Calculated properties

| crystal | symmetry | case | functional | formation enthalpy [eV atom⁻¹] |
|---|---|---|---|---|
| SrCaCo | C2/m | - | r2SCAN+rVV10 | 0.16 |
| LiV(HPO$_4$)$_2$ | P2$_1$2$_1$2 | - | r2SCAN+U | -2.27 |
| PdTaF$_6$ | I4/mmm | - | DFT (r2SCAN) | -2.76 |
| Y$_{0.5}$Sc$_{0.5}$Al$_3$ | Pm$\bar{3}$m | random alloy | DFT (r2SCAN) | -0.45 |